DFT results

Task: estimate the r²SCAN result for Ti<sub>6</sub>CO<sub>2</sub> (Pnnm, orthorhombic).
Answer: Ti 3d projected DOS at the Fermi level (states/eV per Ti atom) 0.93, C 2p projected DOS at the Fermi level (states/eV per C atom) 0.17 and O 2p projected DOS at the Fermi level (states/eV per O atom) 0.065

Task: estimate the HSE06 result for CsLiCa<sub>2</sub>Re<sub>2</sub>O<sub>10</sub> (P2<sub>1</sub>, monoclinic).
Answer: calculated E<sub>g</sub> (direct) 3.51 eV

Task: estimate the r²SCAN+rVV10 result for amorphous Si57H43 at 2.143 g/cm³ (remark: a learned potential made the glass).
Answer: Young's modulus E 79.028 GPa, average coordination number 4.012, mean bond length ⟨d⟩ 2.306 Å, energy of formation ΔE<sub>f</sub> 0.219 eV/atom and calculated pressure 7.433 GPa

Q: What does PBEsol give for NbRu3 (I4/mmm)?
A: The V/N is 14.3 A^3/atom.

Q: What does r²SCAN give for SrAgRhF<sub>6</sub> (P312, trigonal) (remark: has imaginary modes; without LO-TO splitting)?
A: The highest phonon wavenumber at q = 0 (without LO–TO splitting) is 528 cm-1.

Q: What does r²SCAN+rVV10 give for Sb4O5Br2 (P21/c)?
A: The density ρ is 5.34 g/cm3, the energy relative to competing phases is -7 meV atom⁻¹ and the cohesive energy E<sub>c</sub> is 3.88 eV/atom.

Task: estimate the HSE06 result for CoAu4Ni2Cu (P4mm) (remark: doubtful: the cell isn't fully relaxed).
Answer: ΔH<sub>f</sub> 0.00 eV/atom

Q: What does Ziman's formula (on r²SCAN's electron-phonon coupling, with PBEsol's spin-orbit correction) give for YZrPt<sub>6</sub> (Fm-3m, cubic) (spin-orbit: if heavy)?
A: The (1/ρ)(dρ/dT) of the phonon-limited resistivity at room temperature in r2SCAN with any SOC correction is 0.349 % per K.

Task: estimate the HISS result for β-ZrMo<sub>2</sub>O<sub>8</sub> (+1% uniaxial strain along [100]).
Answer: calculated lowest direct bandgap 5.136 eV

Task: estimate the r²SCAN+U result for CsMgUF<sub>6</sub> (Imma, orthorhombic).
Answer: V/N 17.2 A^3/atom

Q: What does r²SCAN give for Zr<sub>3</sub>Zn<sub>2</sub>Ga (Cmmm, orthorhombic)?
A: The V/N is 18.4 A^3/atom.

Task: estimate the r²SCAN result for Ca<sub>2</sub>Ir<sub>4</sub>Ge<sub>3</sub>Si (P-4m2, tetragonal).
Answer: DOS(E<sub>F</sub>) 0.40 per eV per atom

Q: What does r²SCAN+U give for alpha-LiVO(PO<sub>4</sub>)?
A: The effective mass of electrons at an angle of 3° to the crystallographic b axis is 1.4 m_0 and the m<sub>e</sub>* (4° from a*) is 4.5 m_0.

Task: estimate the r²SCAN result for VRu<sub>3</sub>Ga<sub>2</sub> (P4/mmm, tetragonal).
Answer: ρλ product along the least favorable axis 18.4 ×10⁻¹⁶ Ω m²

Task: estimate the PBE0 result for a neutral cadmium-on-zinc antisite defect (site 5 of 5) in MgCd<sub>2</sub>Zn<sub>5</sub>O<sub>8</sub> (Pm, monoclinic) (32-atom cell).
Answer: calculated largest E<sub>g</sub> near the Fermi energy 2.462 eV and calculated occupied-unoccupied gap 2.462 eV

Task: estimate the r²SCAN result for LiBeP (P4/nmm, tetragonal).
Answer: frequency ω of the strongest infrared-active mode 430 cm-1, integrated intensity of the strongest infrared absorption band 1037 km/mol, total integrated IR intensity 1804 km/mol and max. polar LO freq. 638 cm-1